DFT results

cubic CaLu2O4 [Fd-3m] by HSE06 hybrid DFT -> electronic permittivity 3.34, refractive index 1.83, birefringence 0.000, reflectance below the gap 0.086, electronic polarisability 11.0 Å³ per formula unit
tetragonal CoNiTi2 [P4/mmm] by r2SCAN meta-GGA -> largest atomic moment 1.47 μB, magnetisation 0.00 T, size of the spin polarisation at Fermi level 0.00 %, lead of parallel spins over the best other order -22 meV per magnetic atom
tetragonal Np2O5S2Ti2 [I4/mmm], neptunium-237 Mössbauer spectra by r2SCAN meta-GGA -> isomer shift against NpAl2 (Np) 22 mm/s
monoclinic AuPS2 [Pm] by HSE06 hybrid DFT -> electronic permittivity 6.54, refractive index 2.56, birefringence 0.392, reflectance below the gap 0.192, electronic polarisability 13.6 Å³ per formula unit
Mo19O48 [P1] by r2SCAN+U -> volume 18.0 Å³ per atom
SnGe2Se3 [P21/m] by r2SCAN+rVV10 -> electron mass within layers 0.21 m_e, electron density of states mass 0.33 m_e, effective density of conduction states at 300 K 4.7e+18 per cm³, distance to the next conduction band 0.12 eV, hole mass 0.22 m_e, hole mass within layers 0.26 m_e
orthorhombic Mg4STe3 [Pmn2_1], hole self-trapping by r2SCAN+rVV10 -> trapping energy 0.10 eV, level above valence band 0.67 eV, distortion energy 0.57 eV
trigonal CrN3WZr [P3m1] by DFT (PBEsol) -> calculated band gap 0.00 eV
orthorhombic Co2LaZn [Pmma] by r2SCAN meta-GGA -> electrons per atom (filled shells, Zn 3d) 9.9, band centre from the Fermi level (filled shells, Zn 3d) -7.37 eV
rhombohedral HfN2Zn [R-3m] by rSCAN (remark: doubtful: it includes the strain energy of another functional's geometry) -> energy relative to the P3m1 structure 100.4 meV/atom
tetragonal HfN4Sc2Zr [P4/mmm], (1+1) SL by HSE06 hybrid DFT -> calculated band gap 0.00 eV
inverse Heusler InMn2Ni by r2SCAN meta-GGA -> nearest neighbours (Mn–In) 2.68 Å, nearest neighbours (Mn–Ni) 2.68 Å
monoclinic B5CoNdO10 [P2_1/c] by r2SCAN+U (remark: 4f levels left out) -> energy above hull 0.0 meV/atom, density 4.43 g/cm³, net moment without 4f moments 3 μB per formula unit
MgAl2Se2S2 [C2], 1 + 1 superlattice by TPSS -> volume 24.1 Å³ per atom
SbP5O14 [Pnma], Sn on Sb's site by DD-RSH-CAM -> transition level above valence band (+1/0) 3.46 eV, transition level below conduction band (+1/0) 4.84 eV, transition level above valence band (0/-1) 3.86 eV, transition level below conduction band (0/-1) 4.44 eV
amorphous Ni68Ta5Si27 alloy by r2SCAN meta-GGA (remark: a learned potential made the glass) -> harmonic heat capacity (500 K) 0.423 J/(g K), harmonic heat capacity (600 K) 0.429 J/(g K)
Rb2LaBiTe4 [P2/m], on the lattice of Cs2LaBiTe4 by HISS -> calculated band gap 2.23 eV
tetragonal CrIr5P [P4/mmm] by r2SCAN + SOC -> orbital moments (spins along c, Cr) 0.113 μB, orbital moments (spins along a, Cr) 0.068 μB
tetragonal Ge4Pd3PtSr2 [P-4m2] by r2SCAN meta-GGA -> absorption of a small sphere in water (400 to 700 nm) 36 μm²/μm³, absorption of a small sphere in water (700 to 1350 nm) 3.9 μm²/μm³
blödite-type Na2Fe(SO4)2·4H2O by r2SCAN+U -> mean spins with what they induce (Fe) 4 μB
La2HfN2S2 [I4/mmm] by r2SCAN meta-GGA -> bulk over shear modulus 1.66, longitudinal sound speed 5.59 km/s, transverse sound speed 3.23 km/s, mean sound speed 3.59 km/s, Debye temperature 400 K, minimum lattice thermal conductivity 0.94 W/(m K)
orthorhombic Cs2HfLiSb2 [Ibam] by r2SCAN+rVV10 -> field gradient Vzz (Cs) -1.24 ×10²¹ V/m², field gradient's asymmetry (Cs) 0.03, quadrupole coupling size (Cs) 0.103 MHz, highest NQR line (Cs) 0.022 MHz, field gradient Vzz (Li) -0.084 ×10²¹ V/m², field gradient's asymmetry (Li) 0.83
B4 magnesium selenide, +2% biaxial strain in (0001), no Poisson relaxation by GW (G0W0 from r2SCAN) -> calculated smallest direct gap 4.222 eV [expt.: unstrained MgSe (zincblende, F-43m): band gap = 4.0 eV]
tetragonal Pt3Rh5 [I-4m2] by r2SCAN meta-GGA -> energy of formation -0.02 eV per atom